Crystal	Symmetry	Method	Remark	Formation energy from the elements [eV atom⁻¹]
ZnMgSi2P4	I-4	r2SCAN+D3(BJ)	-	-0.4
Pt7Ir2	P-31m	r2SCAN+rVV10	-	0.1
Pd2ZrSc3	P4/mmm	AM05	doubtful: it includes the strain energy of another functional's geometry	-0.6
Sn3Ba5	I4/mcm	DFT-r2SCAN	-	-0.8